{"compound": "NdPd2O4", "space_group": "I41/a", "method": "r²SCAN", "remark": "metallic, and in good metals electrons carry most of the heat", "ratio of bulk modulus to shear modulus": 3.45, "longitudinal acoustic velocity [km s⁻¹]": 5.32, "shear-wave speed cs [km s⁻¹]": 2.43, "mean acoustic wave velocity [km s⁻¹]": 2.74, "Debye temperature TD [K]": 351, "κ_min [W m⁻¹ K⁻¹]": 1.0}